Simulation summary

formula  symmetry  case  functional  remark  result
SnGe$_2$Si$_5$  P3m1  Al replacing Ge (next to 1 Ge and 3 Si), substituted fraction x = 1/8  r²SCAN  -  energy of substitution 0.13 eV
HT-CuCN  -  -  r²SCAN  -  V/N 16.3 A^3/atom
Co2NaO6Sb  Fdd2, no. 43  spin polarisation off  r2SCAN+U  -  formation energy from the elements -1.38 eV per atom
Al$_4$ZrTiO$_{10}$ (aluminum zirconium titanium oxide)  Amm2  -  PBE0  -  theoretical E$_{gap}$ 5.68 eV
HfZrN2  P-6m2  -  GGA-PBE  without LO-TO splitting  top zone-centre optical mode 632 cm⁻¹
BaC$_6$ (barium carbide)  P6$_3$/mmc  -  r²SCAN  -  modulus of rigidity 93 GPa; Young's modulus E 230 GPa
TlCaF5  P4/mmm  -  r²SCAN  -  ρ 6.65 g cm⁻³; formation energy with respect to competing phases 90 meV atom⁻¹; cohesive energy E$_c$ 4.10 eV per atom
GaAs, doped with 10^19.28 cm⁻³ Be, grown at 550 °C with anion share 0.7 and 10^0 bar of hydrogen  -  -  Ours   (r2SCAN)  -  log₁₀ of the hole density in cm⁻³ 19.28; log₁₀ of the concentration of compensating charges in cm⁻³ 12.61; dopant supersaturation -0.359 eV